barium yttrium silver selenide BaYAgSe$_{3}$ [Cmcm]
functional: DFT (PBEsol)
lowest optical-branch frequency at the BZ center (negative for an imaginary mode): 44.61 cm^-1
average linear thermal expansion coefficient at 300 K: 16.49 ppm/°C
average Grüneisen parameter at 300 K: 1.566
heat capacity C$_{p}$ at 300 K: 148.56 J/(mol K)
entropy at 298.15 K: 253.02 J/(mol K)

CoSnSb [F-43m]
functional: DFT (PBEsol)
lowest optical-branch frequency at the BZ center (negative for an imaginary mode): 158.6 cm^-1
average linear thermal expansion coefficient at 300 K: 13.68 ppm/°C
average Grüneisen parameter at 300 K: 2.126
heat capacity C$_{p}$ at 300 K: 75.00 J/(mol K)
entropy at 298.15 K: 113.49 J/(mol K)

WRuRhPt intermetallic [Pmmm]
functional: DFT (PBEsol)
lowest optical-branch frequency at the BZ center (negative for an imaginary mode): 69.24 cm^-1
average linear thermal expansion coefficient at 300 K: 7.626 ppm/°C
average Grüneisen parameter at 300 K: 2.665
heat capacity C$_{p}$ at 300 K: 99.00 J/(mol K)
entropy at 298.15 K: 138.64 J/(mol K)

PtCu$_{3}$ intermetallic [Pmmm]
functional: PET-OMAD-S (machine-learned potential)
lowest optical-branch frequency at the BZ center (negative for an imaginary mode): 102.0 cm^-1
average linear thermal expansion coefficient at 300 K: 12.52 ppm/°C
average Grüneisen parameter at 300 K: 2.039
heat capacity C$_{p}$ at 300 K: 97.08 J/(mol K)
entropy at 298.15 K: 139.60 J/(mol K)

MgAg$_{2}$GeS$_{4}$ [P-42m]
functional: PET-OMAD-S (machine-learned potential)
lowest optical-branch frequency at the BZ center (negative for an imaginary mode): 38.40 cm^-1
average linear thermal expansion coefficient at 300 K: 3.383 ppm/°C
average Grüneisen parameter at 300 K: 0.367
heat capacity C$_{p}$ at 300 K: 181.44 J/(mol K)
entropy at 298.15 K: 269.04 J/(mol K)

GaSiP [R3m]
functional: PET-OMAD-S (machine-learned potential)
lowest optical-branch frequency at the BZ center (negative for an imaginary mode): 67.36 cm^-1
average linear thermal expansion coefficient at 300 K: 3.731 ppm/°C
CTE perpendicular to c at 300 K: 3.309 ppm/°C
linear thermal expansion coefficient parallel to the c axis at 300 K: 4.576 ppm/°C
average Grüneisen parameter at 300 K: 0.508
heat capacity C$_{p}$ at 300 K: 64.08 J/(mol K)

MgY$_{2}$Ag intermetallic [Fm-3m]
functional: r2SCAN meta-GGA
lowest optical-branch frequency at the BZ center (negative for an imaginary mode): 70.66 cm^-1
average linear thermal expansion coefficient at 300 K: 14.31 ppm/°C
average Grüneisen parameter at 300 K: 1.475
heat capacity C$_{p}$ at 300 K: 100.64 J/(mol K)
entropy at 298.15 K: 174.28 J/(mol K)

titanium tungsten nitride TiWN$_{2}$ [Pmm2]
functional: r2SCAN meta-GGA
lowest optical-branch frequency at the BZ center (negative for an imaginary mode): 244.4 cm^-1
average linear thermal expansion coefficient at 300 K: 4.441 ppm/°C
average Grüneisen parameter at 300 K: 1.559
heat capacity C$_{p}$ at 300 K: 70.96 J/(mol K)
entropy at 298.15 K: 56.08 J/(mol K)